First-principles data

monoclinic Sr4NiCoFe2O12 [Cm, no. 8] by r²SCAN+U => energy above hull 47 meV/atom, states at Fermi level 0.20 per eV per atom, unenhanced Sommerfeld coefficient 9.6 mJ/(mol K²), density 5.68 g/cm³
monoclinic Ni2IrZn [Cm, no. 8] by r²SCAN => energy above hull 36 meV/atom, cohesive energy 4.58 eV/atom, states at Fermi level 0.76 per eV per atom, unenhanced Sommerfeld coefficient 7.16 mJ/(mol K²), density 12.83 g/cm³, formation energy with spin-orbit coupling -0.110 eV/atom
tetragonal YNi9In2 [P4/mbm, no. 127] by PBEsol+DMFT at 600 K with a fixed double counting => magnetic ions' share of the states at the poorer edge of the gap by DMFT, taken as 0 if there is no gap or a wide band sets it 0.00 %, electronic heat capacity coefficient by DMFT 53 mJ/(mol K²)
Y12Ni6Sb [Im-3] by r²SCAN => energy above hull 0.0 meV/atom, cohesive energy 4.61 eV/atom, states at Fermi level 0.90 per eV per atom, unenhanced Sommerfeld coefficient 40.1 mJ/(mol K²), density 5.54 g/cm³, formation energy with spin-orbit coupling -0.406 eV/atom